Simulation summary

## monoclinic K<sub>2</sub>ZrCl<sub>4</sub>F<sub>2</sub> (C2/m, monoclinic)
r2SCAN+rVV10 results
volumetric mass density: 2.69 g/cm3

## orthorhombic Rb<sub>2</sub>BaMgBi<sub>2</sub> (Pmc2<sub>1</sub>, orthorhombic)
r2SCAN+rVV10 results
energy above hull (E<sub>hull</sub>): 22 meV/atom
cohesive energy (E<sub>coh</sub>): 2.55 eV/atom
volumetric mass density: 5.32 g/cm3
spin-orbit-corrected formation energy per atom: -0.738 eV/atom